First-principles data

Boltzmann equation in r2SCAN+U gives Bi₂MgMnO₆ (space group R3) (remark: without scattering by spins) a r2SCAN+U Boltzmann-transport phonon thermal conductivity anisotropy factor (highest/lowest direction) at T = 300 K of 1.01, a lowest directional κL at 300 K (r2SCAN+U, phonon BTE) of 3.76 W/m-K, a r2SCAN+U BTE lattice thermal conductivity κ_lat at 300 K, averaged over x, y and z of 3.78 W/m-K and an orientationally averaged lattice contribution to the thermal conductivity for a crystallite size of 50 nm at 300 K (DFT+U, r2SCAN functional) of 2.1 W/m-K.